DFT results

Formula  Symmetry  Case  Functional  Remark  Result
AgIrF<sub>5</sub>  C2/c  -  r2SCAN  -  E(VB) − E(VB−1) in the spin channel of the valence-band maximum 0.12 eV
NaLiMg<sub>2</sub>B<sub>2</sub>N<sub>4</sub>  C222  -  BLYP  -  orientationally averaged electronic relative permittivity ε<sub>r</sub>,∞ 3.030; directionally averaged long-wavelength refractive index 1.741
La<sub>3</sub>TiAs<sub>5</sub>  P6<sub>3</sub>/mcm  -  r2SCAN  -  CIELAB lightness L* 73; redness (a*) 1; b* (CIELAB color) 3; CIE 1976 a,b chroma 3
CsAgO  I4/mmm  Va<sub>O</sub>  r2SCAN+rVV10 with HSE06 band edges  further charges may be stable  number of singly occupied orbitals in the +1 charge state 1; number of singly occupied orbitals in the 0 charge state 0.00
VIrSi  P-6m2  -  r2SCAN  -  shortest Ir–Si distance 2.38 Å; shortest V–Ir distance 2.76 Å
BiTe<sub>2</sub>Br<sub>4</sub>  P-1  -  GLLB-SC  -  theoretical VBM–CBM gap 2.0 eV
Sc<sub>5</sub>Co<sub>4</sub>In  P4/mmm  -  r2SCAN  -  site-resolved magnetic moment (In) 0.04 μ_B
Ac<sub>2</sub>CuGa<sub>3</sub>  P6/mmm  -  r2SCAN  -  average volume per atom 25 Å³ per atom